Computed values

Crystal & Space group & Functional & Unit cell volume [Å³] & Number of atoms in the cell \\
\hline
Ir₂Fe₂TiZrSi₂ & P-4m2, no. 115 & GGA-PBEsol & 106.8 & 8 \\